Crystal; Symmetry; Functional; Remark; Result
Cd3Co3Fe2O12; Ia-3d; r²SCAN+U; -; "volume of the conventional unit cell 1845 Å³; number of atoms in the cell 160; volume per atom 11.53 Å³"
C31H19N3; Cc; PET-OMAD-S+D3(BJ) (machine-learned potential); doubtful: the cell isn't fully relaxed; "volume of the conventional unit cell 2047 Å³; number of formula units Z 4"
BiAgSiSe4; I-4; GGA-PBEsol; -; "volume of the conventional unit cell 370.2 Å³; number of formula units Z 2"
MnV2O6; C2/m; GGA-PBE; -; "volume of the conventional unit cell 245.7 Å³; number of atoms in the cell 18"
iron tetrapolyvanadate; P-4; r²SCAN+U; -; "volume of the conventional unit cell (Z = 1) 408.9 Å³; volume per atom 21.52 Å³"
Sn4AuIr3La2; P-4m2; r²SCAN; -; "volume of the conventional unit cell 225.5 Å³; number of atoms in the cell 10"
C10H6Cl2CuI4N2; P-1; rVV10; -; "volume of the conventional unit cell 433.3 Å³; number of atoms in the cell 25"
CdZn2Te3; I-4m2; DFT-LDA; -; "volume of the conventional unit cell 343.5 Å³; number of formula units Z 2"